DFT results

Q: What does r2SCAN give for Y2PtCu (space group P21/m)?
A: The cell volume (Z = 2) is 174.9 Å³.

Task: estimate the rev-vdW-DF2 result for ruthenium sesquisilicide (Ru2Si3) (space group I4/mmm).
Answer: cell volume (Z = 2) 130.6 Å³

Task: estimate the PBEsol result for Sr4MgSe5 (space group I4/mmm).
Answer: unit cell volume (20 atoms) 564.4 Å³

Q: What does r2SCAN give for Ti2Nb4C3P3 (space group C2/c)?
A: The unit-cell volume (Z = 4) is 637.0 Å³.